First-principles data

Q: What does r2SCAN meta-GGA give for MgZn3(CO3)4 (space group R-3)?
A: The hole mass (in the ab plane) is 2.2 m_e.

Q: What does rVV10 give for trigonal Pt2S2Se4Ti (space group P3m1, trigonal) (at a pressure of 4 GPa)?
A: The lowest optical phonon at the zone centre (negative if imaginary) is 36.51 cm⁻¹.

Q: What does r2SCAN meta-GGA give for tetragonal F5KNbORb2 (space group I4mm, tetragonal)?
A: The magnetisation is 0.062 T.

Task: estimate the r2SCAN+U result for monoclinic MnH2CPO6 (space group C2/m, monoclinic).
Answer: elastic constant (C46) -6.0 GPa

Q: What does r2SCAN+U give for monoclinic CaMg6O12V5 (space group Cm, monoclinic)?
A: The formation energy is -2.66 eV/atom.

Task: estimate the r2SCAN meta-GGA result for orthorhombic In3Sr2Zn2 (space group Cmcm, orthorhombic).
Answer: plasma frequency 3.17 eV, rms Fermi velocity 4.36 ×10⁵ m/s, resistivity times mean free path 23.6 ×10⁻¹⁶ Ω m², lowest plasma frequency 2.63 eV, highest plasma frequency 3.78 eV and resistivity times mean free path along best axis 16.7 ×10⁻¹⁶ Ω m²

Task: estimate the r2SCAN meta-GGA result for trigonal Ga2O9SbSr3 (space group P-3m1, trigonal).
Answer: states at the Fermi level 0.22 per eV per atom

Task: estimate the r2SCAN+rVV10 result for NbIr3(110) on a SrMg2As2(0001) substrate (remark: this method failed a lab check: work of separation).
Answer: work of separation 3.00 J/m²

Q: What does r2SCAN meta-GGA give for monoclinic O8Te2TlY (space group C2/c, monoclinic)?
A: The mean Bader basin volume (Tl) is 24.9 Å³, the mean Bader basin volume (Y) is 12.4 Å³, the mean Bader basin volume (Te) is 8.8 Å³ and the mean Bader basin volume (O) is 13.1 Å³.

Q: What does r2SCAN meta-GGA give for tetragonal InPt3Sc4 (space group P4/mmm, tetragonal)?
A: The permittivity at 633 nm (ε1) is -3.2 and the permittivity at 633 nm (ε2) is 6.5.

Task: estimate the r2SCAN+rVV10 result for CuAu(101)/NbC(001).
Answer: work of separation 2.10 J/m², work of adhesion (at most twice the metal's surface energy) 2.10 J/m², contact angle 61 degrees and spacing 2.37 Å

Q: What does r2SCAN+rVV10 give for monoclinic GaI4LiNa2 (space group P2/m, monoclinic)?
A: The energy above hull is 58 meV/atom, the cohesive energy is 2.71 eV/atom, the density is 4.08 g/cm³ and the formation energy with spin-orbit coupling is -1.109 eV/atom.

Q: What does r2SCAN meta-GGA give for monoclinic AcCuO6Pu (space group C2, monoclinic)?
A: The energy above hull is 58 meV/atom, the cohesive energy is 5.48 eV/atom, the density is 7.77 g/cm³ and the formation energy with spin-orbit coupling is -2.473 eV/atom.

Q: What does r2SCAN+rVV10 give for amorphous C50Si33N17 at 2.460 g/cm³ (remark: a learned potential made the glass)?
A: The harmonic heat capacity (500 K) is 1.07 J/(g K) and the harmonic heat capacity (600 K) is 1.15 J/(g K).

Task: estimate the HSE06 hybrid DFT result for YNiSb (space group P63/mmc).
Answer: shear modulus (Hill average) 43.63 GPa, Young's modulus (Hill average) 113.8 GPa, elastic constant C11 179.7 GPa, elastic constant C12 100.2 GPa, elastic constant C13 60.12 GPa and elastic constant C33 113.9 GPa

Task: estimate the r2SCAN meta-GGA result for rhombohedral ErFO (space group R-3m, rhombohedral) (300 K).
Answer: lattice thermal conductivity 6.5 W/(m K), isotopically pure lattice thermal conductivity 6.5 W/(m K), lattice thermal conductivity in 100 nm grains 4.6 W/(m K), lattice thermal diffusivity 2.4 mm²/s, isochoric heat capacity 2.72 MJ/(m³ K) and heat capacity weighted anharmonic linewidth percent of frequency 3.0

Q: What does r2SCAN+rVV10 give for AgHgInBr4 (space group C2/m)?
A: The field gradient Vzz (Ag) is -3.68 ×10²¹ V/m², the field gradient Vzz (In) is 6.13 ×10²¹ V/m², the field gradient's asymmetry (In) is 0.37, the quadrupole coupling size (In) is 114 MHz and the highest NQR line (In) is 18.8 MHz.

Task: estimate the DFT (PBEsol) result for rhombohedral In2Se (space group R-3m, rhombohedral) (lattice fixed to that of In2S).
Answer: density of states within about 0.2 eV of the Fermi level 0.345 states/eV per atom

Task: estimate the r2SCAN meta-GGA result for the (201) face of orthorhombic Cs4PbSnZn2 (space group Pmmn, orthorhombic).
Answer: surface energy 0.23 J/m2

Task: estimate the PBEsol+DMFT at 600 K with a fixed double counting result for rhombohedral Fe2NiSe3 (space group R-3c, rhombohedral).
Answer: magnetic ions' share of the states at the poorer edge of the gap by DMFT, taken as 0 if there is no gap or a wide band sets it 0.00 %

Task: estimate the r2SCAN meta-GGA result for tetragonal PtRhRu2 (space group P4mm, tetragonal).
Answer: permittivity at 633 nm (ε1) -33 and permittivity at 633 nm (ε2) 38

Task: estimate the M06-2X result for BeCdHgS3 (space group P3m1).
Answer: theoretical smallest direct gap 4.280 eV

Task: estimate the r2SCAN meta-GGA result for orthorhombic Al3Co4Ge (space group Pmmm, orthorhombic).
Answer: mean Bader charge (Co) -1.49 e, mean Bader charge (Al) 2.01 e and mean Bader charge (Ge) -0.09 e

Q: What does r2SCAN meta-GGA give for rhombohedral F43Sr13Y6 (space group R3, rhombohedral)?
A: The mean Bader charge (Sr) is 1.73 e, the mean Bader charge (Y) is 2.32 e and the mean Bader charge (F) is -0.85 e.